We ran rVV10 on LuRuZn4 in F-43m, cubic and found that its unit cell volume (24 atoms) is 374.0 Å³.
When Ni2Pd3Au in Cmmm is calculated with EAM (force field), the cell volume (Z = 2) is 169.0 Å³.
We ran PET-OMat-S (machine-learned potential) on WTi3O8 in Immm and found that its conventional cell volume (Z = 2) is 266.8 Å³.
We ran r2SCAN on Rb2AgAuTe2 in P2/m, monoclinic and found that its unit-cell volume (Z = 1) is 224.0 Å³.
We ran LDA on Zr2PS2 in R-3m, rhombohedral and found that its conventional cell volume (hexagonal axes) is 294.8 Å³ and its number of atoms in the cell is 15.
We ran PBEsol on CaSi6N8 in Imm2 and found that its volume of the unit cell is 352.5 Å³ and its number of formula units Z is 2.
We ran r²SCAN+rVV10 on CsBr2F in P21/m and found that its cell volume V is 277.6 Å³ and its number of formula units Z is 2.
When ordered MoTe1.75Se0.25 in Cm, monoclinic is calculated with r²SCAN+rVV10, the volume of the unit cell is 604.2 Å³ and the number of atoms in the cell is 24.
When BaSrSbCl in R3m is calculated with r2SCAN, the conventional cell volume (hexagonal axes) is 451.2 Å³ and the number of formula units Z is 3.
We ran vdW-DF-cx on Mg(OH)2 in Pmn21 and found that its conventional cell volume is 86.80 Å³, its number of atoms in the cell is 10 and its volume per atom is 8.680 Å³.
When TiWO5 in Pmn21, orthorhombic is calculated with MACE-MPA-0 (machine-learned potential), the volume of the unit cell (Z = 2) is 192.0 Å³ and the volume per atom is 13.71 Å³.
We ran SevenNet-l3i5 (machine-learned potential) on tetragonal SrCuO2 and found that its cell volume is 54.23 Å³ and its number of formula units Z is 1.
We ran OFR2 on Ti2InN MAX phase and found that its unit cell volume is 113.0 Å³ and its number of formula units Z is 2.
We ran r2SCAN on CuNi3O6 in R3, rhombohedral and found that its unit cell volume (hexagonal axes) is 270.6 Å³, its number of atoms in the cell is 30 and its volume per atom is 9.020 Å³.
We ran r2SCAN on Ba2GeP2 in P21/c, monoclinic and found that its volume of the conventional unit cell is 599.2 Å³ and its number of formula units Z is 4.
When RhOBr in Pmmn, orthorhombic is calculated with optB86b-vdW, the cell volume is 107.0 Å³ and the number of formula units Z is 2.